DFT results

With r²SCAN + SOC, we obtain for electrons as charge carriers in irarsite (IrAsS) in P2₁3 a S at carrier concentration 1e+18 cm⁻³ and T = 300 K of -433 uV/K, a S at carrier concentration 1e+19 cm⁻³ and T = 300 K of -240 uV/K, a S at carrier concentration 1e+20 cm⁻³ and T = 300 K of -89 uV/K and a S at carrier concentration 1e+21 cm⁻³ and T = 300 K of -75 uV/K. Calculations on niobium-site chromium (Cr_Nb) in monoclinic double perovskite Sr₂InNbO₆ with r²SCAN with HSE06 band edges (remark: further charges may be stable) yield a no. of unpaired electrons for defect charge +1 of 0.00, a no. of unpaired electrons for defect charge 0 of 1, a no. of unpaired electrons for defect charge -1 of 2 and a no. of unpaired electrons for defect charge -2 of 3.